DFT results

r2SCAN meta-GGA run on KPtGe2 (potassium platinum germanide) (space group Cmcm) finished: spectral width of the indefinite-permittivity range = 0.00 eV, average imaginary part of the interband relative permittivity (800–2500 nm) = 20